{"formula": "Ge3Mg4SiSr2", "sg": "P-4m2, No. 115", "xc": "r²SCAN", "colour CIELAB (L*)": 69, "colour CIELAB (a*)": -3, "colour CIELAB (b*)": -11, "colour CIELAB (C*)": 11}
{"formula": "AtFr3O4", "sg": "Imm2, No. 44", "xc": "r²SCAN+rVV10 shifted to the HSE06 gap", "refractive index at long wavelengths": 1.91, "electronic permittivity": 3.64, "refractive index at 589 nm": 1.97, "birefringence at long wavelengths": 0.137, "birefringence at 589 nm": 0.163, "Abbe number": 19}
{"formula": "Fe4ScTi", "sg": "F-43m, No. 216", "case": "neutral Sc-site vacancy, Sc-rich", "xc": "r²SCAN", "defect formation energy [eV]": 4.10}
{"formula": "Bi3Ga2In4", "sg": "P-1, No. 2", "xc": "r²SCAN+rVV10", "elastic constant (C45) [GPa]": -0.7, "elastic constant (C46) [GPa]": -0.1, "elastic constant (C56) [GPa]": -1.6}
{"formula": "RuAl3", "sg": "P42/mnm", "xc": "r²SCAN", "elastic constant (C11) [GPa]": 236, "elastic constant (C12) [GPa]": 71.8, "elastic constant (C13) [GPa]": 94.5, "elastic constant (C33) [GPa]": 139, "elastic constant (C44) [GPa]": 92.8, "elastic constant (C66) [GPa]": 94.3}
{"formula": "Ag2O2Sr", "sg": "I4_1/amd, No. 141", "xc": "r²SCAN", "elastic constant (C11) [GPa]": 92.0, "elastic constant (C12) [GPa]": 39.3, "elastic constant (C13) [GPa]": 72.2, "elastic constant (C44) [GPa]": 13.8}
{"formula": "MoSSe monolayer (Se side down) contacted by TaN(100)", "xc": "r²SCAN+rVV10 with HSE06 band edges", "remark": "this method failed a lab check: a barrier's change between two contacts, against spectra", "electron barrier [eV]": 0.453, "hole barrier [eV]": 1.49}
{"formula": "Br2Cl4Tl2Zr", "sg": "C2/m, No. 12", "xc": "r²SCAN", "hole mass (harmonic mean over directions) [m_e]": 1.572}